Computed values

We ran r2SCAN+D3(BJ) on LiScAlBiO₆ (R3) and found that its volume of the conventional unit cell (hexagonal axes) is 325.0 Å³ and its number of formula units Z is 3.
When Pt₃GaSi₅ (Pmn2₁) is calculated with DFT (r2SCAN), the volume of the conventional unit cell (Z = 2) is 292.0 Å³ and the volume per atom is 16.22 Å³.